* monoclinic CsGa3S5 (space group P21/c): r2SCAN + SOC VB spin splitting 0.00 meV, valence-band linear Rashba/Dresselhaus spin-splitting coefficient 0.00 eV Å, spin splitting of the conduction band 0.00 meV, conduction band spin splitting parameter αc 0.00 eV Å
* Y2(CN2)NCl (space group Cmmm): DFT (r2SCAN) Cl 3p orbital occupancy per atom 5.5, DOS-weighted average of E − E_VBM over occupied Cl 3p states -4.08 eV
* pyrite-type palladium pernitride: r2SCAN + SOC (remark: The undoped crystal's own electrons and holes change the coefficient by 10 μV/K or more up to 10²⁰ per cm³ at 300 K, up to 10²¹ at 600 K and up to 10²¹ at 900 K, and the second set's often at heavier doping and lower temperature too. Those values hang on the gap, and on giving electrons and holes the same relaxation time. r2SCAN usually makes a gap too narrow. HSE06 gives these bands a gap of 0.16 eV) thermopower S (undoped, T = 300 K) 12 uV/K, thermopower S (undoped, T = 600 K) 9 uV/K, thermopower S (undoped, T = 900 K) 11 uV/K
* monoclinic Ni2InGe (space group P21/m): DFT (r2SCAN) ΔEf -0.20 eV/atom
* monoclinic CaAl2SiO6 (space group Cc), n-type carriers: r2SCAN + SOC largest ratio of power factor to scattering time at 300 K 2.8 ×10¹⁰ W/(m K² s), largest ratio of power factor to scattering time at 600 K 7.6 ×10¹⁰ W/(m K² s), largest ratio of power factor to scattering time at 900 K 14 ×10¹⁰ W/(m K² s)
* orthorhombic LaSb3O9 (space group Cmcm): r2SCAN+rVV10 energy of sulphidation by H2S -1.38 eV per H₂S
* BaAl2ZrO6 (space group R32): LAK ΔEf -3.17 eV/atom
* melt-quenched amorphous zinc gallium indium aluminum oxide (Ga/(Zn+Ga+In+Al) = 0.3, In/(Zn+Ga+In+Al) = 0.23, Al/(Zn+Ga+In+Al) = 0.14): r2SCAN+rVV10 (remark: a learned potential made the glass) electronic dielectric constant 3.76, static dielectric constant 12.2
* R-3m KHoS2(10-14) on P4mm BaTiO3(110), fit 2: r2SCAN+rVV10 with HSE06 band edges (remark: 4f levels left out) valence band discontinuity ΔEv (positive if higher in KHoS2) 2.20 eV, conduction band discontinuity ΔEc (positive if higher in KHoS2) 2.10 eV
* orthorhombic In4AsP3 (space group Amm2): r2SCAN + SOC (remark: The undoped crystal's own electrons and holes change the coefficient by 10 μV/K or more up to 10¹⁸ per cm³ at 900 K, and the second set's often at heavier doping and lower temperature too. Those values hang on the gap, and on giving electrons and holes the same relaxation time. r2SCAN usually makes a gap too narrow. HSE06 gives these bands a gap of 1.06 eV) thermopower S (undoped, T = 600 K) -465 uV/K, thermopower S (undoped, T = 900 K) -290 uV/K
* monoclinic Cs2Ac2ZrSe6 (space group C2/m), Cr on the Zr site: hybrid DFT (HSE06) (1-/1+) defect level above the top of the valence band 0.74 eV, (1-/1+) defect level below the bottom of the conduction band 1.94 eV, (2-/1-) defect level above the top of the valence band 2.28 eV, (2-/1-) defect level below the bottom of the conduction band 0.41 eV
* monoclinic SnSi2O6 (space group C2/c): hybrid DFT (HSE06) computed min. direct gap 5.31 eV
* tetragonal zinc antimonite (space group P42/mbc): DFT (r2SCAN) (remark: no self-trapped carrier was found) electron self-trapping energy 0.00 eV
* trigonal Eu2SeBr2 (space group P-3m1): r2SCAN+rVV10 closest Eu–Br contact distance 3.00 Å, closest Eu–Se contact distance 3.07 Å
* double perovskite LiLa2NbO6: hybrid DFT (HSE06) (remark: without LO-TO splitting) top zone-centre optical mode 733 1/cm
* tetragonal Hg4SSeTe2 (space group I-42m), -2.4% uniaxial strain along [110]: DFT-PBEsol minimum optical phonon frequency ω_min at the Γ point (imaginary modes negative) 15.76 1/cm